Simulation summary

DFT-r2SCAN predicts that Li$_2$PbGeSe$_2$S$_2$ (space group C2) has a CBM effective mass of 0.48 m₀.